{"compound": "BiWO2", "space_group": "P2/c", "method": "DFT-r2SCAN", "unit cell volume (8 atoms) [Å³]": 128.2}